DFT results

HSE predicts that In4P3As (Pmm2) has a unit cell volume of 210.6 Å³ and a number of formula units Z of 1.
PET-MAD-S 1.6 (machine-learned potential) gives PtCu3 (P4/nmm) a unit cell volume (Z = 2) of 100.2 Å³.
r²SCAN gives Sr4Nb3SbO14 (Cm) a unit cell volume of 616.8 Å³ and a number of formula units Z of 2.
DFT-LDA gives Mg2Zr2Sc (I4/mmm) a unit cell volume of 213.3 Å³ and a number of atoms in the cell of 10.
r²SCAN predicts that Tl2ScTa3O10 (Cm) has a unit cell volume (Z = 2) of 494.4 Å³.
SevenNet-l3i5 (machine-learned potential) gives MgCoCuZn (Pmmm) a unit cell volume of 53.49 Å³ and a number of formula units Z of 1.
r²SCAN predicts that HoNiBi (F-43m) (remark: doubtful: the cells may be in different spin or electronic states, so their differences needn't come from the stated change) has a unit cell volume (Z = 4) of 270.4 Å³.
r²SCAN gives SrSi2 (P4332) a unit cell volume of 280.3 Å³ and a number of formula units Z of 4.
GGA-PBEsol predicts that Pd6Ge2S (P-62m) has a unit cell volume of 130.3 Å³ and a number of atoms in the cell of 9.
r²SCAN+U gives LaCoInO5 (R-3) a unit cell volume (hexagonal axes, 96 atoms) of 1152 Å³ and a volume per atom of 12.00 Å³.
r²SCAN gives Ca2MgPt2 (Immm) a unit cell volume (10 atoms) of 219.1 Å³.
r²SCAN+rVV10 predicts that Ra3P4 (Fdd2) has a unit cell volume (56 atoms) of 1804 Å³.
PET-MAD-S 1.6 (machine-learned potential) predicts that Ti2Mo2C3N (Cmmm) has a unit cell volume (16 atoms) of 163.3 Å³.
GGA-PBEsol gives Au3In5Sn (Imm2) a unit cell volume (18 atoms) of 424.4 Å³.
SevenNet-0 (machine-learned potential) gives TaNb2Ni2Al7 (Cm) a unit cell volume (24 atoms) of 366.8 Å³ and a volume per atom of 15.28 Å³.
GGA-PBEsol predicts that AuBiS2 (P3m1) has a unit cell volume (4 atoms) of 104.0 Å³.
r²SCAN+D3(BJ)-ATM predicts that SrHfO3 (Imma) has a unit cell volume of 272.1 Å³ and a number of formula units Z of 4.
GGA-PBEsol gives Zr3ScAu4 (I4mm) a unit cell volume (16 atoms) of 308.3 Å³.
GGA-PBE predicts that Mg4Sn3SiAs8 (P3m1) has a unit cell volume of 441.9 Å³ and a number of atoms in the cell of 16.
r²SCAN gives Mg3GeSe4 (Cmmm) a unit cell volume (Z = 2) of 338.4 Å³ and a volume per atom of 21.15 Å³.
MACE-MPA-0 (machine-learned potential) gives MgHgZn2O4 (P3m1) a unit cell volume (8 atoms) of 109.3 Å³.
GGA-PBEsol gives SrCaSn2Te3S (Pm) a unit cell volume of 249.0 Å³, a number of atoms in the cell of 8 and a volume per atom of 31.13 Å³.
r²SCAN+rVV10 predicts that KAgO (Cmme) has a unit cell volume (12 atoms) of 233.0 Å³ and a volume per atom of 19.42 Å³.
r²SCAN predicts that CdP2 (I4122) has a unit cell volume (12 atoms) of 269.2 Å³ and a volume per atom of 22.43 Å³.